Q: What does r²SCAN give for AlB2-type titanium diboride (P6/mmm)?
A: The unit-cell volume is 25.53 Å³ and the number of formula units Z is 1.

Task: estimate the r²SCAN+rVV10 result for C17H12O4 (P-1).
Answer: unit cell volume 634.3 Å³ and number of formula units Z 2

Task: estimate the r²SCAN result for La6Pd13Zn4 (Im-3m).
Answer: volume of the conventional unit cell (46 atoms) 916.3 Å³

Q: What does rev-vdW-DF2 give for In2TiSe3 (P21/m)?
A: The unit cell volume (12 atoms) is 298.8 Å³.